DFT results

At the MACE-MPA-0 (machine-learned potential) level, ScGa4N5 in I-4m2 shows a formation energy from the elements of -0.7 eV/atom.

According to r²SCAN, Ca3Ta4O12F2 in R-3m has a Ta 5d electron count per atom (filled states) of 2.3, a centre of gravity of the occupied Ta 5d states with respect to the top of the valence band of -3.83 eV, an O 2p electron count per atom (filled states) of 5.0, a centre of gravity of the occupied O 2p states with respect to the top of the valence band of -2.40 eV, a F 2p electron count per atom (filled states) of 5.8 and a centre of gravity of the occupied F 2p states with respect to the top of the valence band of -3.75 eV.